First-principles data

* rhombohedral HfZr$_{3}$O$_{8}$ [R$\bar{3}$m]: SevenNet-0 (machine-learned potential) conventional cell volume (hexagonal axes) 405.2 Å³, number of formula units Z 3, volume per atom 11.25 Å³